With r2SCAN+rVV10, we obtain for a-Se-Te-As (35 at.% Te and 23 at.% As, balance Se) (remark: a learned potential made the glass) a mass density (ρ) of 4.966 g cm⁻³, an elastic modulus of 16.487 GPa, a mean coordination number of 2.300, a mean bond length of 2.555 Å and an energy of formation of 0.039 eV per atom. With r2SCAN+rVV10, we obtain for a-As-Se-Ge (34 at.% Se and 22 at.% Ge, balance As) (remark: a learned potential made the glass) a mass density (ρ) of 4.58 g cm⁻³. With r2SCAN+U, we obtain for V2SiO5 (P-1) a calculated density of 4.17 g cm⁻³ and a signed distance to the hull of all other phases (positive above) of 14 meV per atom. With r2SCAN+rVV10, we obtain for a-SiLaON (36.5 at.% Si, 5 at.% La, 14.6 at.% O and 43.9 at.% N) (remark: a learned potential made the glass) a mass density (ρ) of 3.540 g cm⁻³, an elastic modulus of 176.986 GPa, an avg. CN of cations of 4.343, a mean bond length of 1.885 Å and an energy of formation of -1.608 eV per atom. Calculations on Hf3IrN (Cmcm) with r²SCAN yield a calculated density of 15.16 g cm⁻³, a signed distance to the hull of all other phases (positive above) of -9 meV per atom, an E_coh of 7.56 eV per atom and a total DOS at the Fermi energy of 0.37 per eV per atom. Calculations on Zn3WN4 (Pmn21) with r²SCAN yield a calculated density of 7.43 g cm⁻³, a signed distance to the hull of all other phases (positive above) of -188 meV per atom and an E_coh of 4.36 eV per atom. Calculations on Pt3AgO (C2/m) with r²SCAN yield a calculated density of 15.92 g cm⁻³, a signed distance to the hull of all other phases (positive above) of 50 meV per atom and a total DOS at the Fermi energy of 0.75 per eV per atom. With r²SCAN, we obtain for Co-Nb-Y metallic glass (11 at.% Nb and 7 at.% Y, balance Co) (remark: a learned potential made the glass) a mass density (ρ) of 8.367 g cm⁻³ and an energy of formation of 0.066 eV per atom. Calculations on ZrRhCu2 (I4/mmm) with r2SCAN+rVV10 yield a calculated density of 9.32 g cm⁻³, a signed distance to the hull of all other phases (positive above) of 5 meV per atom, an E_coh of 5.44 eV per atom and a total DOS at the Fermi energy of 0.33 per eV per atom. Calculations on AlVSeS3 (P3m1) with r2SCAN+rVV10 yield a calculated density of 3.65 g cm⁻³, a signed distance to the hull of all other phases (positive above) of 176 meV per atom, an E_coh of 4.31 eV per atom and a total DOS at the Fermi energy of 0.35 per eV per atom. With r²SCAN, we obtain for TiMn2B4 (Immm) a calculated density of 5.60 g cm⁻³, a signed distance to the hull of all other phases (positive above) of 30 meV per atom, an E_coh of 5.83 eV per atom and a total DOS at the Fermi energy of 0.26 per eV per atom. Calculations on blue gold (AuIn2) (under biaxial strain of -0.5% in the (110) plane) with r²SCAN yield a calculated density of 9.992 g cm⁻³, an average nearest-neighbor distance of 2.840 Å, a shortest bond length from In to its first coordination sphere of 2.840 Å, a maximum first-shell bond length around indium of 2.850 Å and an ε_zz (z normal to the (110) plane) of 0.768 %. Experimentally, unstrained AuIn2 (Fm-3m) has a density of 10.3 g/cm³. Calculations on K3NaO2 (P-4m2) with HSE06 yield a calculated density of 2.362 g cm⁻³, an average nearest-neighbor distance of 2.686 Å, a cell length a of 4.410 Å, a lattice parameter c of 6.229 Å and an avg. NN distance at the O site (8 neighbors) of 2.700 Å. With r2SCAN+rVV10, we obtain for a-Se-Ge-As-S (27 at.% Ge, 23 at.% As and 6 at.% S, balance Se) (remark: a learned potential made the glass) a mass density (ρ) of 4.30 g cm⁻³. Calculations on a-SiScON (34.3 at.% Si, 1.8 at.% Sc, 49.2 at.% O and 14.7 at.% N) with a learned potential yield a mass density (ρ) of 2.532 g cm⁻³, an atomic density (N) of 74.844 atoms/nm³ and a cation coordination number (average) of 4.059. Calculations on Nb2MoO6 (P21/c) with r²SCAN yield a calculated density of 5.98 g cm⁻³, a signed distance to the hull of all other phases (positive above) of 45 meV per atom and an E_coh of 6.50 eV per atom. With r²SCAN, we obtain for Pt2InSn (P-6m2) a calculated density of 12.77 g cm⁻³, a signed distance to the hull of all other phases (positive above) of 1 meV per atom, an E_coh of 4.88 eV per atom and a total DOS at the Fermi energy of 0.34 per eV per atom. With r2SCAN+rVV10, we obtain for ordered ZnSe0.75S0.25 (I-42m) a calculated density of 5.09 g cm⁻³, a signed distance to the hull of all other phases (positive above) of 5 meV per atom and an E_coh of 3.09 eV per atom. Calculations on NiGeS (Pca21) with r2SCAN+rVV10 yield a calculated density of 6.18 g cm⁻³, a signed distance to the hull of all other phases (positive above) of 8 meV per atom and an E_coh of 4.45 eV per atom. With r2SCAN+rVV10, we obtain for CaMg2As2 (P-3m1) a calculated density of 3.43 g cm⁻³, a signed distance to the hull of all other phases (positive above) of -112 meV per atom and an E_coh of 3.53 eV per atom. As measured, CaMg2As2 (P-3m1) has a density of 3.4 g/cm³ (Al2CaSi2 type, X-ray density). With r²SCAN, we obtain for ZrNb3O6 (R-3) a calculated density of 5.50 g cm⁻³, a signed distance to the hull of all other phases (positive above) of -15 meV per atom and an E_coh of 7.08 eV per atom. With r²SCAN, we obtain for Ga4AlInAs2Sb4 (C2) a calculated density of 5.273 g cm⁻³, an average nearest-neighbor distance of 2.586 Å, a cell length a of 6.058 Å, a unit cell dimension b of 18.15 Å, a lattice parameter c of 6.057 Å and a ∠(a, c) of the conventional cell of 90.05 °. With r²SCAN, we obtain for Ti2VGa (P4/mmm) a calculated density of 5.76 g cm⁻³, a signed distance to the hull of all other phases (positive above) of 40 meV per atom, an E_coh of 4.53 eV per atom and a total DOS at the Fermi energy of 0.84 per eV per atom. Calculations on FeNiPt6 (P4/mmm) with r²SCAN yield a calculated density of 18.4 g cm⁻³.